We ran DFT (r2SCAN) on Ni<sub>3</sub>ZnGa<sub>2</sub> (space group P4/mmm) and found that its formation energy relative to the convex hull is 25 meV per atom, its E<sub>coh</sub> per atom is 3.85 eV per atom, its density of states at the Fermi energy is 0.46 per eV per atom, its bare linear specific-heat coefficient γ<sub>b</sub> is 6.54 mJ/(mol K²) and its ρ<sub>calc</sub> is 8.92 g cm⁻³. We ran r2SCAN+rVV10 on HfPoS (space group P3m1) and found that its formation energy relative to the convex hull is 21 meV per atom, its E<sub>coh</sub> per atom is 5.27 eV per atom, its density of states at the Fermi energy is 0.27 per eV per atom, its bare linear specific-heat coefficient γ<sub>b</sub> is 1.92 mJ/(mol K²), its ρ<sub>calc</sub> is 8.48 g cm⁻³ and its formation enthalpy with spin-orbit coupling is -1.158 eV per atom. When La2AuGe3 (space group Fmmm) is calculated with DFT (r2SCAN), the formation energy relative to the convex hull is 10 meV per atom, the E<sub>coh</sub> per atom is 4.70 eV per atom, the density of states at the Fermi energy is 0.34 per eV per atom, the bare linear specific-heat coefficient γ<sub>b</sub> is 4.80 mJ/(mol K²), the ρ<sub>calc</sub> is 8.07 g cm⁻³ and the formation enthalpy with spin-orbit coupling is -0.892 eV per atom. We ran DFT (r2SCAN) on SrIr2Sb2 (space group P21/m) and found that its formation energy relative to the convex hull is 26 meV per atom, its E<sub>coh</sub> per atom is 4.81 eV per atom, its density of states at the Fermi energy is 0.50 per eV per atom, its bare linear specific-heat coefficient γ<sub>b</sub> is 5.85 mJ/(mol K²), its ρ<sub>calc</sub> is 10.66 g cm⁻³ and its formation enthalpy with spin-orbit coupling is -0.561 eV per atom. When Sn<sub>3</sub>Te<sub>2</sub>S<sub>2</sub> (space group C2/m) is calculated with r2SCAN+rVV10, the formation energy relative to the convex hull is 56 meV per atom, the E<sub>coh</sub> per atom is 3.41 eV per atom, the density of states at the Fermi energy is 0.39 per eV per atom, the bare linear specific-heat coefficient γ<sub>b</sub> is 6.37 mJ/(mol K²), the ρ<sub>calc</sub> is 5.58 g cm⁻³ and the formation enthalpy with spin-orbit coupling is -0.324 eV per atom. We ran DFT (r2SCAN) on Ni<sub>9</sub>Ga<sub>2</sub>Sb (space group P4/mmm) and found that its formation energy relative to the convex hull is 4 meV per atom, its E<sub>coh</sub> per atom is 4.40 eV per atom, its density of states at the Fermi energy is 0.46 per eV per atom, its bare linear specific-heat coefficient γ<sub>b</sub> is 13.1 mJ/(mol K²), its ρ<sub>calc</sub> is 9.45 g cm⁻³ and its formation enthalpy with spin-orbit coupling is -0.223 eV per atom. When FeCo3 (space group Immm) is calculated with DFT (r2SCAN), the formation energy relative to the convex hull is 9 meV per atom, the E<sub>coh</sub> per atom is 4.81 eV per atom, the density of states at the Fermi energy is 0.71 per eV per atom, the bare linear specific-heat coefficient γ<sub>b</sub> is 6.72 mJ/(mol K²) and the ρ<sub>calc</sub> is 8.64 g cm⁻³. We ran DFT (r2SCAN) on VCr2Mn3 (space group P4/mmm) and found that its formation energy relative to the convex hull is 0.0 meV per atom, its E<sub>coh</sub> per atom is 3.64 eV per atom, its density of states at the Fermi energy is 0.46 per eV per atom, its bare linear specific-heat coefficient γ<sub>b</sub> is 6.42 mJ/(mol K²) and its ρ<sub>calc</sub> is 6.35 g cm⁻³. We ran DFT (r2SCAN) on UFe2Al10 (space group Cmcm) and found that its formation energy relative to the convex hull is 0.0 meV per atom, its E<sub>coh</sub> per atom is 4.15 eV per atom, its density of states at the Fermi energy is 0.45 per eV per atom, its bare linear specific-heat coefficient γ<sub>b</sub> is 13.8 mJ/(mol K²) and its ρ<sub>calc</sub> is 5.16 g cm⁻³. When Y2ScAl (space group Imm2) is calculated with DFT (r2SCAN), the formation energy relative to the convex hull is 41 meV per atom, the E<sub>coh</sub> per atom is 4.19 eV per atom, the density of states at the Fermi energy is 0.94 per eV per atom, the bare linear specific-heat coefficient γ<sub>b</sub> is 8.84 mJ/(mol K²) and the ρ<sub>calc</sub> is 3.94 g cm⁻³. When Cu<sub>3</sub>SiS<sub>4</sub> (space group I-42m) is calculated with DFT (r2SCAN), the formation energy relative to the convex hull is 0.0 meV per atom, the E<sub>coh</sub> per atom is 4.06 eV per atom, the density of states at the Fermi energy is 0.83 per eV per atom, the bare linear specific-heat coefficient γ<sub>b</sub> is 15.60 mJ/(mol K²) and the ρ<sub>calc</sub> is 4.14 g cm⁻³. When MnCu3 (space group Pmmn) is calculated with DFT (r2SCAN), the formation energy relative to the convex hull is 16 meV per atom, the E<sub>coh</sub> per atom is 3.76 eV per atom, the density of states at the Fermi energy is 0.34 per eV per atom, the bare linear specific-heat coefficient γ<sub>b</sub> is 3.24 mJ/(mol K²) and the ρ<sub>calc</sub> is 8.33 g cm⁻³. When Pt<sub>4</sub>AgZn<sub>5</sub> (space group P4/mmm) is calculated with DFT (r2SCAN), the formation energy relative to the convex hull is 21 meV per atom, the E<sub>coh</sub> per atom is 3.81 eV per atom, the density of states at the Fermi energy is 0.22 per eV per atom, the bare linear specific-heat coefficient γ<sub>b</sub> is 5.2 mJ/(mol K²), the ρ<sub>calc</sub> is 13.95 g cm⁻³ and the formation enthalpy with spin-orbit coupling is -0.486 eV per atom. When Sr<sub>2</sub>RuO<sub>4</sub> (space group I4<sub>1</sub>/acd) is calculated with DFT (r2SCAN), the formation energy relative to the convex hull is 0.0 meV per atom, the E<sub>coh</sub> per atom is 5.39 eV per atom, the density of states at the Fermi energy is 0.21 per eV per atom, the bare linear specific-heat coefficient γ<sub>b</sub> is 3.50 mJ/(mol K²) and the ρ<sub>calc</sub> is 5.88 g cm⁻³. Measurements on Sr2RuO4 (K2NiF4 type, I4/mmm) find a density of 5.911 g/cm³. Measurements on Sr2RuO4 (K2NiF4-type, I4/mmm) find a Sommerfeld coefficient of 38.99 mJ/(mol K²) (specific heat). When NaTcMnAs<sub>2</sub> (space group I-4m2) is calculated with DFT (r2SCAN), the formation energy relative to the convex hull is 122 meV per atom, the E<sub>coh</sub> per atom is 3.66 eV per atom, the density of states at the Fermi energy is 0.38 per eV per atom, the bare linear specific-heat coefficient γ<sub>b</sub> is 4.45 mJ/(mol K²) and the ρ<sub>calc</sub> is 5.58 g cm⁻³. When SrMnCoP2 (space group I-4m2) is calculated with DFT (r2SCAN), the formation energy relative to the convex hull is 62 meV per atom, the E<sub>coh</sub> per atom is 4.16 eV per atom, the density of states at the Fermi energy is 0.33 per eV per atom, the bare linear specific-heat coefficient γ<sub>b</sub> is 3.90 mJ/(mol K²) and the ρ<sub>calc</sub> is 4.93 g cm⁻³. When BaBi<sub>5</sub> (space group Cmmm) is calculated with r2SCAN+rVV10, the formation energy relative to the convex hull is 104 meV per atom, the E<sub>coh</sub> per atom is 2.80 eV per atom, the density of states at the Fermi energy is 0.54 per eV per atom, the bare linear specific-heat coefficient γ<sub>b</sub> is 7.56 mJ/(mol K²), the ρ<sub>calc</sub> is 9.74 g cm⁻³ and the formation enthalpy with spin-orbit coupling is -0.321 eV per atom. We ran DFT (r2SCAN) on SrCu4Al4 (space group I4/m) and found that its formation energy relative to the convex hull is 100 meV per atom, its E<sub>coh</sub> per atom is 3.77 eV per atom, its density of states at the Fermi energy is 0.18 per eV per atom, its bare linear specific-heat coefficient γ<sub>b</sub> is 3.78 mJ/(mol K²) and its ρ<sub>calc</sub> is 4.69 g cm⁻³. We ran DFT (r2SCAN) on YNi<sub>2</sub>Si (space group P6<sub>3</sub>/mmc) and found that its formation energy relative to the convex hull is 0.0 meV per atom, its E<sub>coh</sub> per atom is 5.24 eV per atom, its density of states at the Fermi energy is 0.59 per eV per atom, its bare linear specific-heat coefficient γ<sub>b</sub> is 5.56 mJ/(mol K²) and its ρ<sub>calc</sub> is 6.18 g cm⁻³. We ran DFT (r2SCAN) on ScMgB (space group R-3m) and found that its formation energy relative to the convex hull is 23 meV per atom, its E<sub>coh</sub> per atom is 4.42 eV per atom, its density of states at the Fermi energy is 0.66 per eV per atom, its bare linear specific-heat coefficient γ<sub>b</sub> is 4.68 mJ/(mol K²) and its ρ<sub>calc</sub> is 2.65 g cm⁻³. When Ca<sub>2</sub>Mn<sub>12</sub>As<sub>7</sub> (space group P-6) is calculated with DFT (r2SCAN), the formation energy relative to the convex hull is 72 meV per atom, the E<sub>coh</sub> per atom is 3.52 eV per atom, the density of states at the Fermi energy is 0.42 per eV per atom, the bare linear specific-heat coefficient γ<sub>b</sub> is 20.8 mJ/(mol K²) and the ρ<sub>calc</sub> is 5.97 g cm⁻³. We ran DFT (r2SCAN) on Rh<sub>5</sub>AgIn<sub>4</sub> (space group P4/mmm) and found that its formation energy relative to the convex hull is 40 meV per atom, its E<sub>coh</sub> per atom is 4.34 eV per atom, its density of states at the Fermi energy is 0.32 per eV per atom, its bare linear specific-heat coefficient γ<sub>b</sub> is 7.6 mJ/(mol K²) and its ρ<sub>calc</sub> is 11.04 g cm⁻³. We ran DFT (r2SCAN) on YNi<sub>4</sub>As<sub>2</sub> (space group P4<sub>2</sub>/mnm) and found that its formation energy relative to the convex hull is 9 meV per atom, its E<sub>coh</sub> per atom is 4.71 eV per atom, its density of states at the Fermi energy is 0.73 per eV per atom, its bare linear specific-heat coefficient γ<sub>b</sub> is 12.11 mJ/(mol K²) and its ρ<sub>calc</sub> is 8.10 g cm⁻³. We ran DFT (r2SCAN) on Al2AgPtTi2 (space group No. 187) and found that its formation energy relative to the convex hull is 67 meV per atom, its E<sub>coh</sub> per atom is 4.77 eV per atom, its density of states at the Fermi energy is 0.44 per eV per atom, its bare linear specific-heat coefficient γ<sub>b</sub> is 6.24 mJ/(mol K²), its ρ<sub>calc</sub> is 7.85 g cm⁻³ and its formation enthalpy with spin-orbit coupling is -0.581 eV per atom.